- Fe₉Ca₄O₁₇ (space group C2, no. 5): HSE06 theoretical bandgap 0.0 eV
- HfₓZr₁₋ₓSiO₄ (x = 0.875) (space group I4₁/amd, no. 141), chemically disordered alloy: HSE06 theoretical bandgap 6.8 eV
- Lu₂SCl₄ (space group C2/c, no. 15): HSE06 theoretical bandgap 4.9 eV
- UPtSrO₆ (space group P3̄1c, no. 163): HSE06 theoretical bandgap 3.1 eV
- C₂₆H₁₉N₃O₆ (space group C2, no. 5): HSE06 theoretical bandgap 3.1 eV
- CsScS2 (space group P63/mmc), at 1 GPa: r2SCAN theoretical bandgap 2.0 eV
- germanium(II) selenide (space group Pnma, no. 62), in the unit cell of SnSe: GW (G0W0 from HSE06) theoretical bandgap 1.8 eV; vs measured: unstrained GeSe (orthorhombic distorted rocksalt, Pnma): band gap 1.1 eV
- CdAgYF₆ (space group P4₂nm, no. 102): HSE06 theoretical bandgap 4.1 eV
- Cs₂KCmCl₆ (space group Fm3̄m, no. 225): HSE06 theoretical bandgap 6.1 eV
- Be2AlSi2N5 (space group P21): HSE06 theoretical bandgap 6.3 eV
- UPaSbN₂ (space group I4mm, no. 107): HSE06 theoretical bandgap 0.2 eV
- WCo₂Sr₃O₉ (space group C2/m, no. 12): HSE06 theoretical bandgap 2.3 eV
- InNi₃Cs₂F₁₂ (space group R3̄m, no. 166): HSE06 theoretical bandgap 0.0 eV
- Fe3NiAs2 (space group Pmc21): r2SCAN theoretical bandgap 0.0 eV
- TcEu₃O₆ (space group R3̄, no. 148): HSE06 theoretical bandgap 0.0 eV
- Rb₃Nb₃O₁₂B₂ (space group P31m, no. 157): HSE06 theoretical bandgap 4.1 eV
- Pb₂Y (space group I4₁/amd, no. 141): r2SCAN theoretical bandgap 0.0 eV
- Ta9VO25 (space group I-4): HSE06 theoretical bandgap 4.1 eV
- Rb₅OBrCl₂ (space group Immm, no. 71): r2SCAN+rVV10 theoretical bandgap 1.0 eV
- Bi2NiO6 (space group P42/mnm): HSE06 theoretical bandgap 0.4 eV
- In₃Se₂S₂ (space group C2/m, no. 12): r2SCAN+D3(BJ) theoretical bandgap 0.0 eV
- FeLu₂KSe₆ (space group R3̄, no. 148): HISS (remark: doubtful) theoretical bandgap 0.4 eV
- CuNiSr₂, (101̄0)-oriented film, around 7 Å in thickness, indices relative to the ordered structure's axes: HSE06 theoretical bandgap 0.0 eV
- indium(II) selenide (space group I4/mmm, no. 139), (001) in-plane biaxial strain of -0.5%: OFR2 theoretical bandgap 0.0 eV; vs measured: unstrained InSe (rhombohedral, R3m): band gap 1.32 eV (indirect)
- Ga₄Cu₂Sr₃ (space group C2/m, no. 12): r2SCAN theoretical bandgap 0.0 eV
- V₂OF₅ (space group P1, no. 1): HSE06 theoretical bandgap 2.8 eV
- Al₄Pt₂W₂Nb (space group C222, no. 21), under 8 GPa pressure: MS2 theoretical bandgap 0.0 eV
- AuHgRb₂I₆ (space group C2/m, no. 12): HSE06 theoretical bandgap 0.7 eV
- Zn₃Rb₂S₄ (space group Ibam, no. 72): HSE06 theoretical bandgap 3.8 eV
- IrTcYbSi₂ (space group I4̄m2, no. 119): HSE06 theoretical bandgap 0.0 eV
- AlGaZnS₄ (space group I4̄, no. 82): r2SCAN+rVV10 theoretical bandgap 3.5 eV
- ZnSiP (space group C2/m, no. 12): HSE06 theoretical bandgap 0.6 eV